Simulation summary

Compound; Space group; Method; Result
CaMgYZn; P4mm; PET-OMAD-S (machine-learned potential); unit cell volume (4 atoms) 101.2 Å³
FeZn13; C2/m; GGA-PBEsol; "unit cell volume 384.3 Å³; number of formula units Z 2"
SrCaAuSi3; Fmmm; r²SCAN; cell volume V (48 atoms) 1078 Å³
ilmenite-type calcium stannate; -; HSE; "cell volume (hexagonal axes) 400.4 Å³; number of formula units Z 6; volume per atom 13.35 Å³"
alpha-niobium dioxide; I41/a; HSE; "volume of the unit cell 1116 Å³; number of formula units Z 32; volume per atom 11.63 Å³"
MgGaAlSe2STe; P1; rev-vdW-DF2; "unit-cell volume 183.5 Å³; number of formula units Z 1; volume per atom 26.22 Å³"
Rh2InGa; P4/mmm; revTPSS; conventional cell volume (4 atoms) 59.08 Å³
NaCu3OS; R3m; GGA-PBE; "volume of the unit cell (hexagonal axes) 341.9 Å³; number of atoms in the cell 18"
TiNi2Al; Fm-3m; MACE-MPA-0 (machine-learned potential); unit cell volume (16 atoms) 203.4 Å³
Eu3PbO; Pm-3m; r2SCAN+rVV10; "conventional cell volume 124.7 Å³; number of atoms in the cell 5"
CsAg2MnCl6; P-1; r2SCAN+U+rVV10; cell volume V (Z = 1) 303.3 Å³
TiGe3; Pm-3m; GGA-PBEsol; "unit-cell volume (Z = 1) 65.76 Å³; volume per atom 16.44 Å³"